Q: What does r2SCAN give for CuNi3O6 (P-1)?
A: The density is 5.46 g/cm³, the energy above competing phases is 27 meV/atom, the cohesive energy is 4.44 eV/atom and the states at Fermi level is 0.16 per eV per atom.